DFT results

## KCoVO$_4$·H$_2$O (Pmn2$_1$, no. 31)
r2SCAN+U results
total spin moment: 0.00 μB per formula unit